{"compound": "monoclinic Cs₂Zn₃SnP₄ (010) surface", "space_group": "Cm", "method": "HSE06, as a correction to r²SCAN+rVV10", "remark": "a learned potential puts a cut that couldn't be used 0.06 J/m² lower", "surface IP (HSE06) [eV]": 3.42, "surface HSE06 electron affinity [eV]": 2.60}
{"compound": "delta-gallium selenide (0001) surface", "space_group": "P6₃mc", "method": "HSE06, as a correction to r²SCAN+rVV10", "surface IP (HSE06) [eV]": 5.33, "HSE06 electron affinity of the most stable surface [eV]": 3.62, "measured": "GaSe (phase not stated): surface ionisation energy = 5.4 eV, surface electron affinity = 3.35 eV"}
{"compound": "monoclinic CdZn₂Se₃ (010) surface", "space_group": "Cc", "method": "HSE06, as a correction to r²SCAN+rVV10", "surface IP (HSE06) [eV]": 6.24, "HSE06 electron affinity of the most stable surface [eV]": 4.11}
{"compound": "CuHfF7", "space_group": "P21", "system": "(001) surface", "method": "HSE06, as a correction to r²SCAN+rVV10", "surface IP (HSE06) [eV]": 12.31, "HSE06 electron affinity of the most stable surface [eV]": 8.72}